Simulation summary

crystal  space group  functional  remark  ΔH_mix relative to Al₅AsSe₄ (Immm) and Al₅AsTe₄ (Immm) [meV per atom]
orthorhombic Al₅AsTeSe₃  #44  PET-OMAD-S (machine-learned potential)  doubtful: the cell and its end members may not have kept one structure  13.48